* La2Co2O5 in I-42m: r2SCAN meta-GGA net magnetic moment 0.00 μB/formula unit